Q: What does PBEsol give for MgZn5S3Te3 (P3m1)?
A: The m_h* (harmonic average over directions) is 0.248 m₀.

Task: estimate the optB88-vdW result for ScSbSeTe2 (C2/m).
Answer: m_h* (harmonic average over directions) 0.397 m₀